{"formula": "Ba2LuBiO6", "sg": "R-3, rhombohedral", "xc": "r2SCAN0", "unit cell volume (hexagonal axes) [Å³]": 456.0, "number of formula units Z": 3}
{"formula": "MgCd2ZnS4", "sg": "Pm", "xc": "DFT-PBEsol", "unit cell volume [Å³]": 181.9, "number of formula units Z": 1}
{"formula": "MgSn3O4", "sg": "Cm, monoclinic", "xc": "DFT-PBE", "volume of the conventional unit cell (16 atoms) [Å³]": 291.0, "volume per atom [Å³]": 18.19}
{"formula": "WRh2Cu", "sg": "Pmmn, orthorhombic", "xc": "DFT (r2SCAN)", "unit cell volume [Å³]": 108.9, "number of formula units Z": 2}
{"formula": "Ga2SeS4", "sg": "I4/m, tetragonal", "xc": "DFT-PBEsol", "volume of the conventional unit cell [Å³]": 296.2, "number of formula units Z": 2}
{"formula": "ZrNbMn2FeZn", "sg": "C2/m, monoclinic", "xc": "DFT (r2SCAN)", "volume of the conventional unit cell (Z = 4) [Å³]": 366.0, "volume per atom [Å³]": 15.25}
{"formula": "HfNiGa", "sg": "P-62m, hexagonal", "xc": "DFT (r2SCAN)", "unit cell volume (Z = 3) [Å³]": 135.8}
{"formula": "TaNb2P3", "sg": "Cmmm, orthorhombic", "xc": "MACE-MPA-0 (machine-learned potential)", "unit cell volume (Z = 4) [Å³]": 380.5}
{"formula": "Hf2TiSe6", "sg": "P-3m1, trigonal", "xc": "PBE+D3(BJ)", "unit-cell volume [Å³]": 206.5, "number of atoms in the cell": 9}
{"formula": "BeWO4", "sg": "F-43m, cubic", "xc": "DFT (LDA)", "volume of the conventional unit cell (24 atoms) [Å³]": 464.2, "volume per atom [Å³]": 19.34}
{"formula": "Fe2CoPt", "sg": "Cmmm, orthorhombic", "xc": "MACE-MPA-0 (machine-learned potential)", "conventional cell volume [Å³]": 103.9, "number of formula units Z": 2}
{"formula": "Cu2ZnSnSe4", "sg": "Ama2", "xc": "PET-OMat-S (machine-learned potential)", "conventional cell volume (32 atoms) [Å³]": 768.6}
{"formula": "C14 CaMg2", "xc": "vdW-DF3-opt2", "unit-cell volume [Å³]": 331.1, "number of formula units Z": 4}
{"formula": "Cd6Ni", "sg": "R-3, rhombohedral", "xc": "SevenNet-l3i5 (machine-learned potential)", "cell volume V (hexagonal axes) [Å³]": 424.3, "number of formula units Z": 3}
{"formula": "VSbO5", "sg": "P21, monoclinic", "xc": "r2SCAN+U+rVV10", "unit cell volume [Å³]": 823.2, "number of formula units Z": 8}
{"formula": "Ta4CoSi", "sg": "I422, tetragonal", "xc": "DFT (r2SCAN)", "unit cell volume [Å³]": 188.4, "number of formula units Z": 2, "volume per atom [Å³]": 15.70}
{"formula": "LaCo2AsN", "sg": "Cmcm, orthorhombic", "xc": "DFT (r2SCAN)", "unit cell volume [Å³]": 292.1, "number of formula units Z": 4}
{"formula": "Cs2GeCl5Br", "sg": "I4mm, tetragonal", "xc": "DFT (r2SCAN)", "unit cell volume (18 atoms) [Å³]": 568.0, "volume per atom [Å³]": 31.55}
{"formula": "Cr3WB4", "sg": "Pc, monoclinic", "xc": "DFT-PBEsol", "volume of the conventional unit cell (Z = 2) [Å³]": 139.8}
{"formula": "Cd2SnMgO4", "sg": "P4mm, tetragonal", "xc": "LDA+U", "volume of the unit cell [Å³]": 109.3, "number of formula units Z": 1}
{"formula": "scheelite-type BaMoO4", "sg": "I41/a", "xc": "MACE-MPA-0 (machine-learned potential)", "unit-cell volume [Å³]": 422.0, "number of atoms in the cell": 24}
{"formula": "Rb3GdBr6", "sg": "C2", "xc": "r2SCAN+rVV10", "cell volume [Å³]": 862.8, "number of atoms in the cell": 20}
{"formula": "Cs2HgSe", "sg": "Fm-3m, cubic", "xc": "DFT-PBEsol", "unit cell volume [Å³]": 604.8, "number of formula units Z": 4, "volume per atom [Å³]": 37.80}
{"formula": "MgGa2SnO6", "sg": "R3, rhombohedral", "xc": "r2SCAN+D3(BJ)", "cell volume V (hexagonal axes, Z = 3) [Å³]": 309.4}